Simulation summary

- Tl2Mg(CO3)2 in #148: r²SCAN+rVV10 valence-band hole effective mass within the ab plane 3.0 mₑ, m_h* along c 7.5 mₑ
- Ge2P2S6 in Pc: r²SCAN+rVV10 spontaneous polarization 45.6 μC/cm², ferroelectric switching barrier (upper bound) 51.6 meV per atom, upper bound to the double-well depth of the polar distortion 11.4 meV per atom, intrinsic coercive field E_c (upper bound) 32.4 MV/cm, energy difference ΔE (non-polar reference minus polar structure) 11.4 meV per atom
- YLuNi4Sb2 in #164, 2 + 2 superlattice: PET-OMat-S (machine-learned potential) Hill-averaged shear modulus G_H 49.35 GPa, Hill-averaged Young's modulus 129.3 GPa, Poisson's ratio ν_H in the Hill approximation 0.310, isotropic aggregate V_P 4.487 km/s, v_t (polycrystal) 2.354 km/s, Debye temperature derived from elastic moduli 303.1 K
- RuFeTe4 in #10, S_Te center (3-fold site), 1 in 16: DFT-r2SCAN ΔE_sub 0.20 eV